Simulation summary

* tetragonal C29H28O4 [#82]: HSE calculated band gap 4.8 eV
* trigonal Bi4Zn2Cu2Ca3 [#164]: r2SCAN+rVV10 calculated band gap 0.0 eV
* Ge3Se2S [P-1]: HSE calculated band gap 0.3 eV
* La6MoO12 [R-3]: HSE calculated band gap 3.9 eV
* triclinic Al2CdZnCl8 [#1]: optB88-vdW calculated band gap 3.1 eV
* orthorhombic Fe3B2O6 [#58]: HSE calculated band gap 3.2 eV
* Na3Pa3UN8 [R-3m]: r²SCAN calculated band gap 1.9 eV
* monoclinic PdMnLi3O6 [#5]: HSE calculated band gap 0.4 eV